First-principles data

| crystal | space group | system | theory | remark | ΔE_sub [eV] |
|---|---|---|---|---|---|
| Ti3NbGe8 (titanium niobium germanide) | C222 | zirconium substitutional on titanium (site 2 of 2), 1 out of 6 | r²SCAN+SOC | doubtful: it includes the strain energy of another functional's geometry | -0.30 |
| Sc2Zr3Zn2 intermetallic | R3m | gold substitutional on zinc (next to 4 Sc, 3 Zn and 4 Zr), 1 out of 8 | DFT-PBEsol | - | -0.76 |
| HfNb3O6 (hafnium niobium oxide) | R-3 | lanthanum substitutional on hafnium, 1 out of 4 | r²SCAN+D3(BJ)-ATM | - | 1.78 |
| Ti3Sn intermetallic | Pm-3m | barium substitutional on titanium, 1 out of 24 | DFT (r2SCAN) | - | 3.14 |
| Zr2TiGeO8 | I-4 | Al substituting for Ge, 1 in 4 | DFT (r2SCAN) | - | -1.07 |
| theta-TaN | P-6m2 | arsenic substitutional on nitrogen, 1 out of 18 | DFT (r2SCAN) | - | 5.29 |
| HfFePd6 intermetallic | P6_3/mmc | gold substitutional on palladium (site 2 of 2), 1 out of 24 | DFT (LDA) | doubtful: it includes the strain energy of another functional's geometry | 0.19 |
| PtCu3 intermetallic | Pm-3m | scandium substitutional on platinum, 1 out of 8 | MACE-MPA-0 (machine-learned potential) | - | -0.09 |